First-principles data

KGeB3 (Pnnm), temperature: 300
functional: Boltzmann equation in PET-MAD, on a structure that the potential relaxed and DFT didn't
average phonon thermal conductivity at room temperature from Boltzmann transport with an ML potential: 10.83 W m⁻¹ K⁻¹
phonon thermal conductivity in the direction of highest conductivity at room temperature from Boltzmann transport calculations with an ML potential: 12.24 W m⁻¹ K⁻¹
lattice thermal conductivity along the least conductive direction at room temperature (BTE, machine-learned potential): 9.93 W m⁻¹ K⁻¹
MLIP-based Boltzmann-transport lattice thermal conductivity anisotropy (highest/lowest direction) at room temperature: 1.23
average isotopically pure lattice thermal conductivity at room temperature (BTE, machine-learning potential): 11.45 W m⁻¹ K⁻¹
mode-averaged relative phonon linewidth ⟨Γ/ω⟩ (MLFF + BTE, 300 K): 0.75 %